DFT results

Mg3ZnO4 (Cm) | r2SCAN | average linear thermal expansivity at T = 300 K: 4.7 ×10⁻⁶ K⁻¹ | mean αL (300–1000 K): 6.7 ×10⁻⁶ K⁻¹ | αL (full QHA, 300 K): 4.8 ×10⁻⁶ K⁻¹ | mean Gruneisen coefficient γ(300 K): 0.68 | rate of pressure rise with temperature at constant volume at 300 K: 1.8 MPa/K | ZPE-induced relative change in equilibrium volume: 0.87 % of volume